r2SCAN meta-GGA run on Ca2CuGa7 in P-4m2, No. 115 finished: optical absorption per unit volume of a small spherical particle in water between 400 and 700 nm = 10 μm²/μm³, optical absorption per unit volume of a small spherical particle in water between 700 and 1350 nm = 5.5 μm²/μm³
DFT (PBEsol) run on Ti3VWC5 in R3m, No. 160, neutral vanadium vacancy, 40 atoms per supercell, pure elements as reference finished: energy of formation = 5.07 eV
r2SCAN meta-GGA run on ZnCoON in P4/nmm, No. 129 finished: formation energy relative to the convex hull = 366 meV per atom, E_coh per atom = 3.91 eV/atom, density = 5.41 g/cm^3
HSE06 hybrid DFT run on ZnSbAsO6 in P-31c, No. 163, (10-13) surface, terminated by half a plane of O, with SbO2, Zn, SbO2, 2 O and O beneath, from the bulk band edges finished: surface EA = 5.17 eV
LAK run on rhodium triarsenide (RhAs3) in Im-3, No. 204 finished: E_f = -0.43 eV/atom
r2SCAN meta-GGA run on trilithium vanadate (Li3VO4) in Pmn2_1, No. 31 finished: V 3d orbital occupancy per atom = 2.9, band center ε_3d − E_VBM of occupied V states = -2.63 eV, O 2p orbital occupancy per atom = 5.0, band center ε_2p − E_VBM of occupied O states = -1.50 eV
r2SCAN+rVV10 shifted to the HSE06 gap run on C4H4Li2O6 in C2 finished: refractive index in the long-wavelength limit = 1.58, ε_inf = 2.50, real refractive index (589 nm) = 1.59, long-wavelength birefringence = 0.188, optical anisotropy Δn (589 nm) = 0.198, Abbe's number = 60
MACE-MPA-0 (machine-learned potential) run on Ta3Ru4Cu in Pmmm, No. 47 finished: volume per atom = 15.2 Å³ per atom
r2SCAN meta-GGA run on rock-salt ytterbium(III) phosphide finished: Bader volume averaged over Yb sites = 15.1 Å^3, Bader volume averaged over P sites = 29.0 Å^3
HSE06 hybrid DFT run on Na2NpTaN4 in P2/m, No. 10 finished: calculated direct gap E_g^dir = 2.26 eV
r2SCAN+U run on Fe4(PO4)3(OH)3 in C2/c, No. 15 finished: largest local spin moment inside an integration sphere = 3.97 Bohr magnetons, mean spin-splitting energy over the uppermost 1 eV of the occupied bands = 0.023 eV, avg. spin splitting (CBM to CBM + 1 eV) = 0.007 eV, min E(other magnetic orders) − min E(altermagnetic orders) = 1.5 meV per magnetic atom
r2SCAN meta-GGA run on Mg2IrAu in I4/mmm, No. 139 finished: Bader volume averaged over Mg sites = 5.2 Å^3, Bader volume averaged over Ir sites = 27.5 Å^3, Bader volume averaged over Au sites = 25.4 Å^3
r2SCAN+U+rVV10 run on Ag2MnCl6 in R-3 finished: magnetisation μ_0M = 0.18 T
r2SCAN meta-GGA run on Ti2Ni9Ir in C2/m finished: site-resolved magnetic moment (Ti) = -0.14 Bohr magnetons, site-resolved magnetic moment (Ir) = 0.17 Bohr magnetons
r2SCAN+rVV10 run on tetragonal Cu2HgSiTe4(110) on trigonal SiO2(10-11), lattice match 2 finished: minimum distance across the interface d_min = 1.67 Å
r2SCAN+rVV10 run on AgTaNbS4 in P3m1 finished: Ag 4d orbital occupancy per atom = 9.8, E_F-referenced center of mass of the occupied Ag 4d partial DOS = -4.55 eV, Ta 5d orbital occupancy per atom = 3.9, Nb 4d orbital occupancy per atom = 4.1, S 3p orbital occupancy per atom = 4.5, E_F-referenced center of mass of the occupied S 3p partial DOS = -3.83 eV
CHGNet 0.3.0 (machine-learned potential) run on Ba3MnSb2O6 in P-3m1, No. 164, (10-10) surface, thickness t = 10.0 Å finished: surface energy γ = 0.39 J m⁻²
r2SCAN+rVV10 run on B1 lead sulphide, (111) surface, terminated by half a plane of Pb, with S beneath finished: scalar surface stress ½ Tr f (positive if tensile) = 0.2 N/m
HSE06 hybrid DFT run on BaSrCuO3 in Pmmm, No. 47, 1:1 superlattice finished: calculated electronic band gap = 0.00 eV
r2SCAN+rVV10 run on BiSiSe3 in R-3, No. 148, 600 K finished: frequency at which the normalised accumulated lattice thermal conductivity for 100 nm crystallites reaches 50% = 30 1/cm, frequency at which the normalised accumulated lattice thermal conductivity for 100 nm crystallites reaches 90% = 77 1/cm
r2SCAN meta-GGA run on La2NiSnO6 in P4/mmm, No. 123, at p = 1.5 GPa finished: volume per atom = 12.7 Å³ per atom
r2SCAN meta-GGA run on Hf4BiSbAs2 in P-6m2 finished: Bader volume averaged over Hf sites = 15.2 Å^3, Bader volume averaged over Bi sites = 32.9 Å^3, Bader volume averaged over Sb sites = 31.4 Å^3, Bader volume averaged over As sites = 25.6 Å^3
r2SCAN meta-GGA run on CuAu-I ordered In0.5Ga0.5As, complex formed by tin on the indium site and an arsenic vacancy, ordered arrangement of the alloy atoms finished: metastable donor level (1+/0) above E_v = 0.18 eV
r2SCAN meta-GGA run on pyrochlore Y2Mn2O7 finished: E_f = -2.96 eV/atom